Simulation summary

Calculations on KLi2AsS4 [I-42m, No. 121] with r²SCAN yield an EFG Vzz (S) of 22.1 ×10²¹ V/m², an EFG asymmetry parameter η at the S site of 0.13, an absolute value of the nuclear quadrupole coupling constant of sulfur of 37.1 MHz and a highest pure quadrupole resonance frequency of sulfur of 18.6 MHz.
Calculations on ZnCo(HPO3)2·5H2O [P-1, No. 2] with r2SCAN+U yield an EFG Vzz (Zn) of 1.96 ×10²¹ V/m², an EFG asymmetry parameter η at the Zn site of 0.89, an absolute value of the nuclear quadrupole coupling constant of zinc of 5.78 MHz and a highest pure quadrupole resonance frequency of zinc of 1.56 MHz.